Computed values

Within mBEEF, aluminum-site cadmium (site 2 of 4) in aluminum hafnium zirconium carbide (Al₄HfZr₂C₆) [R3m, No. 160] (1/16 substitution) (remark: doubtful: it includes the strain energy of another functional's geometry) is found to have a substitutional energy of 3.7 eV.

Within DFT-HSE06, La substituting for Ca (next to 8 Ge and 4 Pt) in Ca2PtGe3 [P6/mmm] (1 in 8) (remark: doubtful: it includes the strain energy of another functional's geometry) is found to have a substitutional energy of -0.8 eV.

Zinc-site aluminum (site 4 of 5) in magnesium mercury zinc sulfide (MgHg₂Zn₅S₈) [P3m1, No. 156] (1/15 substitution) was studied in DFT-PBEsol, where its substitutional energy equals 0.3 eV.

Gold-site zinc in Pd-Au-Ga compound Pd₂AuGa₂ [P4/mbm, No. 127] (1/6 substitution) was studied in r2SCAN+SOC (remark: doubtful: it includes the strain energy of another functional's geometry), where its substitutional energy equals 0.1 eV.

Oxygen-site nitrogen (site 4 of 8) in niobium tungsten vanadium oxide (NbWV₂O₈) [Cm, No. 8] (1/24 substitution) was studied in DFT (LDA) (remark: doubtful: it includes the strain energy of another functional's geometry), where its substitutional energy equals 2.1 eV.

Within DFT-PBEsol, indium-site tin (next to 1 As and 3 Sb) in In₂Al₄AsSb₅ [P1, No. 1] (1/4 substitution) is found to have a substitutional energy of 0.7 eV.

Selenium-site iodine in 2H-niobium diselenide (1/16 substitution) was studied in revTPSS (remark: doubtful: it includes the strain energy of another functional's geometry), where its substitutional energy equals 0.1 eV.

Copper-site iron in Cu-Al compound Cu₂Al₃ [P-3m1, No. 164] (1/12 substitution) was studied in DFT-PBEsol (remark: doubtful), where its substitutional energy equals -1.4 eV.

Yttrium-site lutetium in yttrium rhodium tin silicide (Y₃Rh₉Sn₃Si₂) [P-62m, No. 189] (1/6 substitution) was studied in PET-OMat-S (machine-learned potential), where its substitutional energy equals -0.1 eV.

Germanium-site beryllium in GeBi₂Te₄ [R-3m, No. 166] (1/4 substitution) was studied in rVV10, where its substitutional energy equals 0.5 eV.

Within DFT-PBEsol, lanthanum-site yttrium in La-Ru-Co compound La₂Ru₃Co [R-3m, No. 166] (1/8 substitution) is found to have a substitutional energy of -0.4 eV.

Within AM05, carbon-site silicon (6-fold site) in Cr₃C₂ (chrome carbide) [Cmcm, No. 63] (1/12 substitution) (remark: doubtful: it includes the strain energy of another functional's geometry) is found to have a substitutional energy of 3.6 eV.

Within DFT-r2SCAN, titanium-site ruthenium in beta-Ti₃Au (1/24 substitution) is found to have a substitutional energy of -0.6 eV.

Within r2SCAN+rVV10, manganese-site cobalt in manganese palladium sulfide (MnPd₅S) [P4/mmm, No. 123] (1/4 substitution) is found to have a substitutional energy of 1.6 eV.

Cadmium-site bismuth in CdB₂GeO₆ [R-3, No. 148] (1/4 substitution) was studied in MACE-MPA-0 (machine-learned potential), where its substitutional energy equals 0.4 eV.

Within DFT-PBEsol, tellurium-site selenium (site 1 of 2) in scandium bismuth telluride (Sc₅BiTe₄) [C2/m, No. 12] (1/12 substitution) is found to have a substitutional energy of -1.1 eV.

C substituting for N in epsilon-Ti2N [P42/mnm] (1 in 8) was studied in MACE-MPA-0 (machine-learned potential), where its substitutional energy equals 1.9 eV.

Within DFT-HSE06, selenium-site chlorine (site 1 of 2) in palladium copper selenide (Pd₃CuSe₆) [R3, No. 146] (1/24 substitution) is found to have a substitutional energy of -0.2 eV.

V substituting for Mo in La2MoO6 [I41/acd] (1 in 4) was studied in DFT-HSE06 (remark: doubtful: the cell isn't fully relaxed), where its substitutional energy equals 1.2 eV.

Sulfur-site arsenic (site 4 of 5) in W₃MoS₅Te₃ [Pm, No. 6] (1/10 substitution) was studied in DFT-PBEsol (remark: doubtful: it includes the strain energy of another functional's geometry), where its substitutional energy equals 1.9 eV.

Within DFT-r2SCAN, nickel-site palladium (site 1 of 3) in Ta-Ni compound TaNi₇ [P-6m2, No. 187] (1/21 substitution) is found to have a substitutional energy of -0.1 eV.

Arsenic-site germanium in rock-salt indium arsenide (1/16 substitution) was studied in DFT-r2SCAN, where its substitutional energy equals 0.8 eV.

Nickel-site palladium (next to 4 Fe, 5 Ni and 3 Pt) in Fe-Co-Pt-Ni compound Fe₃Co₂Pt₃Ni₄ [Pm, No. 6] (1/8 substitution) was studied in DFT-PBEsol, where its substitutional energy equals 0.1 eV.

Magnesium-site silver in half-Heusler MgNiSb [F-43m, No. 216] (1/8 substitution) was studied in DFT-r2SCAN, where its substitutional energy equals 1.4 eV.